Computed values

At the vdW-DF2 level, bcc indium shows a density of states within about 0.2 eV of the Fermi level of 0.581 states/eV per atom, a mean Fermi velocity of 10.80 10⁵ m/s, a shear modulus (Hill average) of 1.93 GPa, a Young's modulus (Hill average) of 5.57 GPa, an elastic constant C11 of 18.99 GPa and an elastic constant C12 of 16.04 GPa. When In (A6 (tetragonal), I4/mmm) is measured, the shear modulus is 3.63 GPa. When In (I4/mmm) is measured, the Young's modulus is 10.7 GPa (298 K).
At the r2SCAN+rVV10 level, LaAuI2 in C2/m shows a net magnetic moment of 0.00 μB/atom.
At the r2SCAN+D3(BJ)-ATM level, orthorhombic BaO<sub>4</sub>I<sub>2</sub> in Ccce, No. 68 (remark: doubtful) shows a mean electronic relative permittivity of 4.055 and a long-wavelength refractive index (mean over directions) of 2.014.
According to HSE06 hybrid DFT, Pb3SnTe3S in Cm has a calculated smallest direct gap of 0.926 eV.
At the r2SCAN meta-GGA level, tetragonal Ca<sub>2</sub>Pt<sub>4</sub>Al<sub>3</sub>Sn in P-4m2, No. 115 shows an interband ε2 (0.5 eV) of 96, an interband ε2 (0.75 eV) of 49, an interband ε2 (1 eV) of 35, an interband ε2 (1.25 eV) of 32, an interband ε2 (1.5 eV) of 20 and an interband ε2 (2 eV) of 13.
According to r2SCAN meta-GGA, tetragonal Cu<sub>3</sub>Zn<sub>2</sub>O<sub>5</sub> in I4/mmm, No. 139 (remark: the magnetic order is undecided) has a net magnetic moment of 0.00 μB/atom.
According to r2SCAN meta-GGA, orthorhombic NdCoGa in Pnma, No. 62 has an electrons per atom (filled shells, Ga 4p) of 2.3 and a band centre from the Fermi level (filled shells, Ga 4p) of -2.11 eV.
According to vdW-DF2, monoclinic InAlSe<sub>3</sub> in Cc, No. 9 has a volume of 30.6 Å³/atom.